orthorhombic ZnAgAu2 in Cmmm by HSE03+SOC → volume of the conventional unit cell (8 atoms) 133.9 Å³
rhombohedral Li2Ge2TeSe2 in R-3m by r2SCAN+rVV10 → volume of the conventional unit cell (hexagonal axes, Z = 3) 454.6 Å³
Ca2Ir2GaSi in P4mm by PET-MAD-S 1.6 (machine-learned potential) → volume of the conventional unit cell 123.4 Å³, number of atoms in the cell 6
rhombohedral Ga2CO in R3m by PBE → volume of the conventional unit cell (hexagonal axes, Z = 3) 153.7 Å³
B20 NiSi in P2_13 by LDA → volume of the conventional unit cell (Z = 4) 86.57 Å³
rhombohedral ZrHfCO in R3m by GAM → volume of the conventional unit cell (hexagonal axes, Z = 3) 152.2 Å³
monoclinic PtTe5 in P2/m by HSE06 → volume of the conventional unit cell 177.9 Å³, number of atoms in the cell 6
tetragonal Ni2Sr3O6 in I4/mmm by r2SCAN → volume of the conventional unit cell 287.1 Å³, number of formula units Z 2
hexagonal MoZr4N3 in P6_3/mmc by MACE-MPA-0 (machine-learned potential) → volume of the conventional unit cell (Z = 2) 223.4 Å³
monoclinic Ac2SmK3Te6 in C2/m by r2SCAN+rVV10 → volume of the conventional unit cell (24 atoms) 941.3 Å³, volume per atom 39.22 Å³
rhombohedral RhAlF6 in R-3 by vdW-DF → volume of the conventional unit cell (hexagonal axes) 282.8 Å³, number of atoms in the cell 24, volume per atom 11.78 Å³
monoclinic Al5Cu2Ru3 in P2/m by r2SCAN+rVV10 → volume of the conventional unit cell (10 atoms) 130.4 Å³